Hg₂SeTe (R3m, rhombohedral)
functional: DFT-PBEsol
unit-cell volume (hexagonal axes): 381.4 Å³
number of atoms in the cell: 12

MgZnPb2Br8 (C2/m)
functional: optB88-vdW
volume of the unit cell: 718.2 Å³
number of atoms in the cell: 24
volume per atom: 29.93 Å³

Mn₃Pd₅ (Cmmm, orthorhombic)
functional: DFT-PBE
cell volume V (16 atoms): 238.6 Å³

Na₄BeN₂ (R3̄m, rhombohedral)
functional: DFT (r2SCAN)
volume of the unit cell (hexagonal axes): 305.1 Å³
number of formula units Z: 3